Calculations on ZrNb2TaN4 (Cm, No. 8) with MACE-MPA-0 (machine-learned potential) yield a unit cell volume (Z = 2) of 180.9 Å³ and a volume per atom of 11.31 Å³.

With r²SCAN+rVV10, we obtain for MnNiS2 (P-4m2) a unit cell volume of 64.06 Å³ and a number of atoms in the cell of 4.